First-principles data

crystal, symmetry, case, experimental value, theory, remark, result
FePO4, Pbca, -, "FePO4 (trigonal, P3121): Curie-Weiss temperature -60 K", r2SCAN+U, -, Curie–Weiss θ -90 K
Cs4Rb2ZnFeO5, Cm, -, -, DFT-HSE06, -, magnitude of the largest Fe magnetic moment within atomic spheres 3.27 Bohr magnetons; magnitude of the largest O magnetic moment within atomic spheres 0.14 Bohr magnetons
HfO2, Pca21, substitutional Sc impurity at the Hf site next to a substitutional Sc impurity at the Hf site, -, DFT-HSE06, the host may rearrange around Sc_Hf–Sc_Hf(+1), (1+/0) defect level above the top of the valence band 0.53 eV; (1+/0) defect level below the bottom of the conduction band 5.56 eV
Li8Ba3Ca3Si4N12, C2/m, -, -, DD-r2SCANH with spin-orbit coupling, -, excess of the smallest direct bandgap over the fundamental bandgap at the DD-r2SCANH level 0.02 eV
Ca4In2Sn5, P2/m, -, -, DFT-r2SCAN, -, Fermi-level DOS projected onto Ca 3d orbitals (per eV per Ca atom) 0.27; Fermi-level DOS projected onto In 5s orbitals (per eV per In atom) 0.059; Fermi-level DOS projected onto In 5p orbitals (per eV per In atom) 0.37; Fermi-level DOS projected onto Sn 5s orbitals (per eV per Sn atom) 0.074; Fermi-level DOS projected onto Sn 5p orbitals (per eV per Sn atom) 0.36
Mg5Au4Zn4, I4/m, -, -, DFT-r2SCAN, -, average Bader volume of Mg 6.8 Å³; average Bader volume of Au 34.6 Å³; average Bader volume of Zn 14.9 Å³
Rb3Na2CuP2, P63/mmc, -, -, r2SCAN+rVV10, -, mn* parallel to the (001) plane 0.29 m_0; electron effective mass along c 0.27 m_0
Ti2TeS2, P21/m, -, -, DFT-r2SCAN, -, net magnetization 0.026 T; spin polarization at EF -8 %